DFT results

r2SCAN predicts that Ag2TiF7 (C2/c) has a unit cell volume (Z = 4) of 513.2 Å³.

r2SCAN+rVV10 predicts that Au2CmBr5 (Fddd) has a unit cell volume (128 atoms) of 3945 Å³.

r2SCAN+rVV10 predicts that RbNaCa2I6 (P-31m) has a unit cell volume of 446.6 Å³ and a number of atoms in the cell of 10.

r2SCAN gives CdPb2HgS3Se (Pm) a unit cell volume of 245.2 Å³, a number of atoms in the cell of 8 and a volume per atom of 30.65 Å³.

rev-vdW-DF2 predicts that Au2GeSb (R3m) has a unit cell volume (hexagonal axes) of 264.3 Å³ and a number of atoms in the cell of 12.

PBE+D3(BJ) predicts that V2Se3Te (Pmn21) has a unit cell volume of 244.9 Å³ and a number of formula units Z of 2.

r2SCAN gives Cu5Pt7 (P3m1) a unit cell volume of 168.9 Å³ and a number of formula units Z of 1.

rigid-ion Morse (force field) predicts that MgZnO2 (R-3m) has a unit cell volume (hexagonal axes) of 111.4 Å³ and a number of formula units Z of 3.

PBEsol gives Na2HgGeO4 (Pmm2) a unit cell volume (Z = 1) of 95.47 Å³.

MS2 gives 4H-silicon carbide a unit cell volume (8 atoms) of 82.41 Å³.

PBEsol gives CsLiNb2O6 (R32) a unit cell volume (hexagonal axes) of 389.6 Å³ and a number of formula units Z of 3.

r2SCAN+D3(BJ) predicts that Se (selenium) (P3_121) (remark: doubtful: it relaxed to a cell whose proportions differ from the given one's by over 8%) has a unit cell volume of 80.40 Å³ and a number of atoms in the cell of 3.

HSE06 gives Ca4Au3Sb (I4/mmm) a unit cell volume of 405.0 Å³ and a number of atoms in the cell of 16.

r2SCAN gives Cu3S2Se (P-4m2) a unit cell volume (12 atoms) of 217.6 Å³.

MACE-MPA-0 (machine-learned potential) gives SnGe2N4 (Pm) a unit cell volume of 197.2 Å³ and a number of formula units Z of 2.

r2SCAN+rVV10 gives LaTh2H6 (P-3m1) a unit cell volume (9 atoms) of 125.8 Å³ and a volume per atom of 13.98 Å³.

PBEsol predicts that TiSiC2 (Pmc2_1) has a unit cell volume of 88.28 Å³, a number of atoms in the cell of 8 and a volume per atom of 11.03 Å³.

r2SCAN gives Rb2Li3InO4 (Ibam) a unit cell volume (40 atoms) of 592.4 Å³.

r2SCAN gives Ba2MgF6 (P-3m1) a unit cell volume (Z = 1) of 128.5 Å³.

SevenNet-0 (machine-learned potential) gives Eu2O2S (P-3m1) a unit cell volume of 92.03 Å³ and a number of atoms in the cell of 5.

r2SCAN+rVV10 gives TaTcTe4 (Pc) a unit cell volume (Z = 2) of 314.9 Å³.

r2SCAN+rVV10 predicts that NiBi2 (C2/m) has a unit cell volume of 281.3 Å³ and a number of atoms in the cell of 12.

r2SCAN+rVV10 gives LaCuPBr (R-3m) a unit cell volume (hexagonal axes) of 580.3 Å³ and a number of formula units Z of 6.

r2SCAN+rVV10 gives MgCd2Te3 (Cc) a unit cell volume of 820.3 Å³ and a number of atoms in the cell of 24.

r2SCAN+rVV10 predicts that RbTaCl6 (Fm-3m) has a unit cell volume (Z = 4) of 1400 Å³ and a volume per atom of 43.74 Å³.

PBE predicts that BaMgSiO4 (barium magnesium orthosilicate) (P6_3) has a unit cell volume (Z = 2) of 217.4 Å³ and a volume per atom of 15.53 Å³.

r2SCAN predicts that Zr5GaSn3 (P63/mcm) has a unit cell volume (Z = 2) of 386.1 Å³.

MS1 gives BaPbF4 (P4/mmm) a unit cell volume (Z = 1) of 112.6 Å³.

HSE06 gives V2TaC2 (C2/c) a unit cell volume (Z = 4) of 218.9 Å³.

r2SCAN predicts that perovskite-type YRh3B has a unit cell volume of 72.85 Å³ and a number of formula units Z of 1.

r2SCAN predicts that Sr3V2MoO9 (P4/mmm) has a unit cell volume (Z = 1) of 176.8 Å³.

PBEsol gives WMn2Al (Fm-3m) a unit cell volume (16 atoms) of 198.7 Å³.